First-principles data

Q: What does r²SCAN+rVV10 give for Cd2SiS4 (Pnma)?
A: The conventional cell volume (28 atoms) is 610.1 Å³.

Task: estimate the PET-OMat-S (machine-learned potential) result for C1b MnPtSb.
Answer: cell volume V 241.7 Å³ and number of formula units Z 4

Q: What does DFT (r2SCAN) give for Pb₂MnO₄ (P4₂/mbc, tetragonal)?
A: The unit-cell volume (28 atoms) is 431.2 Å³.

Task: estimate the DFT (PBEsol) result for In3GaAl3P7 (R3m).
Answer: unit cell volume (hexagonal axes, Z = 3) 942.7 Å³

Task: estimate the hybrid DFT (HSE06) result for ZnAlPSe (R3m, rhombohedral).
Answer: volume of the unit cell (hexagonal axes) 259.9 Å³, number of atoms in the cell 12 and volume per atom 21.66 Å³

Task: estimate the PET-OMat-S (machine-learned potential) result for Mg₂Hg₃S₄Se (I-4m2, tetragonal).
Answer: volume of the conventional unit cell 522.6 Å³ and number of formula units Z 2

Q: What does EAM (force field) give for α-Co (P6₃/mmc, hexagonal)?
A: The cell volume V is 22.27 Å³ and the number of atoms in the cell is 2.

Task: estimate the r²SCAN+rVV10 result for La₄PtTe₂Se (P2/m, monoclinic).
Answer: unit cell volume 248.4 Å³ and number of formula units Z 1